DFT results

When orthorhombic La3Au9Sn2 (Immm, No. 71) is calculated with r2SCAN, the imaginary part of the interband dielectric function at 0.5 eV is 93, the imaginary part of the interband dielectric function at 0.75 eV is 73, the imaginary part of the interband dielectric function at 1 eV is 52, the imaginary part of the interband dielectric function at 1.25 eV is 36, the imaginary part of the interband dielectric function at 1.5 eV is 25 and the imaginary part of the interband dielectric function at 2 eV is 16.
We ran r2SCAN on PdAs (Pnma) and found that its imaginary part of the interband dielectric function at 3 eV is 10 and its imaginary part of the interband dielectric function at 5 eV is 7.8.
When trigonal Li3Cu4Ga2 (P-3m1, No. 164) is calculated with r2SCAN, the imaginary part of the interband dielectric function at 3 eV is 3.8 and the imaginary part of the interband dielectric function at 5 eV is 6.2.
When SrAg5Al7 (Imm2) is calculated with r2SCAN, the imaginary part of the interband dielectric function at 0.5 eV is 66, the imaginary part of the interband dielectric function at 0.75 eV is 49, the imaginary part of the interband dielectric function at 1 eV is 49, the imaginary part of the interband dielectric function at 1.25 eV is 38, the imaginary part of the interband dielectric function at 1.5 eV is 36 and the imaginary part of the interband dielectric function at 2 eV is 31.
When tetragonal AcRuSiH (P4/nmm, No. 129) is calculated with r2SCAN, the imaginary part of the interband dielectric function at 3 eV is 8.2 and the imaginary part of the interband dielectric function at 5 eV is 7.2.
We ran r2SCAN on tetragonal Sc2Zr2BiSb (I4mm, No. 107) and found that its imaginary part of the interband dielectric function at 3 eV is 14 and its imaginary part of the interband dielectric function at 5 eV is 11.
When tetragonal NbMo2 (I4/mmm, No. 139) is calculated with r2SCAN, the imaginary part of the interband dielectric function at 0.5 eV is 44, the imaginary part of the interband dielectric function at 0.75 eV is 45, the imaginary part of the interband dielectric function at 1 eV is 42, the imaginary part of the interband dielectric function at 1.25 eV is 38, the imaginary part of the interband dielectric function at 1.5 eV is 32 and the imaginary part of the interband dielectric function at 2 eV is 25.
When MgZr2In2 (P4/mbm) is calculated with r2SCAN, the imaginary part of the interband dielectric function at 0.5 eV is 48, the imaginary part of the interband dielectric function at 0.75 eV is 43, the imaginary part of the interband dielectric function at 1 eV is 38, the imaginary part of the interband dielectric function at 1.25 eV is 31, the imaginary part of the interband dielectric function at 1.5 eV is 27 and the imaginary part of the interband dielectric function at 2 eV is 15.